First-principles data

Crystal; Space group; Method; Result
Zn₅MgGeO₈; Immm; DFT (LDA); unit-cell volume (30 atoms) 298.1 Å³
Ruddlesden–Popper Sn₂Ba₃O₇; -; DFT-PBE; unit-cell volume (24 atoms) 382.0 Å³